Calculated properties

* SrHgO<sub>2</sub> [R-3m, No. 166]: DFT (r2SCAN) constant-volume heat capacity at 50 K 29.6 J/(mol K), constant-volume heat capacity at 100 K 52.4 J/(mol K), constant-volume heat capacity at 200 K 75.2 J/(mol K), constant-volume heat capacity at 298 K 85.2 J/(mol K), constant-volume heat capacity at 600 K 95.2 J/(mol K), constant-volume heat capacity at 1000 K 98.0 J/(mol K)